Calculated properties

Cu₃O₄Tl₂ (space group C2/m, No. 12)
functional: r2SCAN+rVV10
total magnetic moment: 0.01 μB per formula unit

Mg₃Sb (space group I4/mmm, No. 139)
functional: r²SCAN
magnetic moment per formula unit: 0.00 μB

Fe₇Nb₃Ta₃ (space group R3m, No. 160)
functional: PBE
remark: another spin order may be lower
magnetic moment: 8.67 μB/formula unit

Au₂CaO₆ (space group P4₂/mnm, No. 136)
functional: r²SCAN
net magnetic moment: 0.00 μB per formula unit